Calculated properties

Formula & Space group & Method & Volume of the unit cell [Å³] & Number of atoms in the cell \\
\hline
trigonal ScAgMo$_2$O$_8$ & P-3m1, no. 164 & r²SCAN+rVV10 & 183.3 & 12 \\